DFT-r2SCAN predicts that Sc5SbBi4 (Immm, #71) has a volume of the unit cell (Z = 2) of 537.3 Å³ and a volume per atom of 26.87 Å³.
optB88-vdW gives CClN (I4mm) a volume of the unit cell of 133.1 Å³ and a number of formula units Z of 2.
r2SCAN+rVV10 gives CaAuIn (Pnma, #62) a unit cell volume (Z = 4) of 282.0 Å³ and a volume per atom of 23.50 Å³.
DFT-PBEsol predicts that CdZn7S7Se (P3m1, #156) has a cell volume of 322.8 Å³ and a number of formula units Z of 1.
MACE-MPA-0 (machine-learned potential) gives HfAuGeSi (P4/nmm, #129) a unit cell volume of 139.4 Å³ and a number of atoms in the cell of 8.
MACE-MPA-0 (machine-learned potential) gives 24R-silicon carbide a unit cell volume (hexagonal axes) of 506.9 Å³ and a number of atoms in the cell of 48.
DFT-r2SCAN predicts that Ba4Zn6TlGaSn8 (I-42m, #121) has a unit cell volume of 1063 Å³ and a number of formula units Z of 2.
DFT-PBE predicts that lutetium arsenate (I41/amd, #141) has a unit cell volume (Z = 4) of 312.5 Å³ and a volume per atom of 13.02 Å³.
PET-OMat-S (machine-learned potential) gives Ca2ZnPtN (P4/mmm, #123) a volume of the unit cell of 93.16 Å³ and a number of atoms in the cell of 5.
PBE+U gives Li2CoSi2O6 (C2/c, #15) a unit cell volume (44 atoms) of 522.3 Å³ and a volume per atom of 11.87 Å³.
DFT-PBE gives double perovskite calcium magnesium tungstate a conventional cell volume of 237.8 Å³ and a number of atoms in the cell of 20.
DFT-PBEsol predicts that Sc8Si4Te3Se (R-3m) has a cell volume (hexagonal axes) of 1036 Å³ and a number of atoms in the cell of 48.
r2SCANh predicts that CsInSe2 (Immm) has a volume of the unit cell (Z = 4) of 629.4 Å³ and a volume per atom of 39.34 Å³.
SevenNet-0 (machine-learned potential) gives Pt4GeSi3 (Pm) a unit-cell volume (8 atoms) of 127.6 Å³.
DFT-r2SCAN gives MnCoCuSn (F-43m, #216) a unit cell volume (16 atoms) of 229.0 Å³.
DFT-PBEsol predicts that cadmium antimonide (Pbca, #61) has a conventional cell volume (16 atoms) of 454.1 Å³.
MACE-MPA-0 (machine-learned potential) predicts that InAl3As4 (Cmmm, #65) has a volume of the conventional unit cell (16 atoms) of 314.8 Å³.
DFT-PBE predicts that Sr2HfSnO6 (P4/mmm) has a unit cell volume of 140.4 Å³ and a number of formula units Z of 1.
r2SCAN+U predicts that Na3Co2SbO6 (C2/m) has a unit cell volume (Z = 2) of 265.9 Å³.
DFT-PBEsol predicts that Sb2O3 (Fdd2) has a conventional cell volume (Z = 8) of 942.1 Å³ and a volume per atom of 23.55 Å³.
MACE-MPA-0 (machine-learned potential) gives Au6Cu3Ga2 (P-1, #2) a volume of the unit cell of 178.8 Å³ and a number of atoms in the cell of 11.
r2SCAN+rVV10 gives Mg5O4(OH)2 (P-3m1, #164) a volume of the unit cell (Z = 1) of 113.5 Å³.
DFT-r2SCAN gives Mn3FeIr2 (Amm2, #38) a volume of the conventional unit cell of 162.4 Å³ and a number of atoms in the cell of 12.
DFT-r2SCAN gives MgPt4Ni2Pd2 (Imm2, #44) a unit cell volume of 258.0 Å³ and a number of formula units Z of 2.